1. K₂Co(SeO₃)₂ in C2/m, No. 12: r2SCAN+U nearest neighbours (Se–O) 1.70 Å, nearest neighbours (Co–O) 2.13 Å, nearest neighbours (K–O) 2.75 Å
2. chalcopyrite ZnSnN₂, N-on-Zn antisite defect (N(Zn)), chemical potential limit: equilibrium with host decomposition phases: r2SCAN with HSE06 band edges formation energy with Fermi level at valence band top (charge +3) 4.41 eV, formation energy with Fermi level at valence band top (charge +2) 5.09 eV, formation energy with Fermi level at valence band top (charge -1) 7.66 eV
3. AlTe in P6₃/mmc, No. 194, free holes: HSE06 + spin-orbit coupling highest power factor over relaxation time (600 K) 11 ×10¹⁰ W/(m K² s)
4. Ca₂NiRuO₆ in C2/m, No. 12: r2SCAN+U nearest neighbours (Ru–O) 1.91 Å, nearest neighbours (Ni–O) 2.01 Å, nearest neighbours (Ca–O) 2.30 Å